Computed values

MnAl [Pnma] by r²SCAN => interband imaginary permittivity ε″ at 0.5 eV 23, interband imaginary permittivity ε″ at 0.75 eV 32, interband imaginary permittivity ε″ at 1 eV 28, interband imaginary permittivity ε″ at 1.25 eV 23, interband imaginary permittivity ε″ at 1.5 eV 22, interband imaginary permittivity ε″ at 2 eV 17
TiMoB<sub>3</sub> [Cmcm] by r²SCAN => ω<sub>p</sub> 4.66 eV, Fermi-surface rms average of v<sub>F</sub> 5.06 ×10⁵ m/s, ρ·λ 12.2 ×10⁻¹⁶ Ω m², lowest free-carrier plasma energy 4.34 eV, max. plasma freq. 4.83 eV, resistivity × MFP along the best axis 11.3 ×10⁻¹⁶ Ω m²
TaPt<sub>3</sub>Se<sub>8</sub> [C2/m], -1.6% strain applied along the [001] axis by r²SCAN+D3(BJ) => lattice parameter a 23.87 Å, unit-cell edge length b 3.691 Å, unit-cell parameter c 6.263 Å, calculated density 8.752 g/cm³, mean nearest-neighbour distance 2.520 Å, shortest center-to-vertex distance in the Ta coordination polyhedron 2.561 Å
SrIrGe<sub>2</sub> [Cmcm] by r²SCAN => B<sub>0</sub> 92 GPa
Ta<sub>2</sub>NbAsP<sub>2</sub> [Amm2] by HSE (remark: doubtful: it includes the strain energy of another functional's geometry) => heat of formation -1.01 eV per atom
PbZn<sub>2</sub>SnS<sub>4</sub> [Pmmm] by optPBE-vdW => electronic density of states near the Fermi level (within about 0.2 eV) 0.208 states/eV per atom
Y<sub>2</sub>Sc<sub>3</sub> [I4/mmm] by GGA-PBEsol => B<sub>0</sub> 48 GPa
La2Y2In [R-3m] by r²SCAN => heat of formation -0.22 eV per atom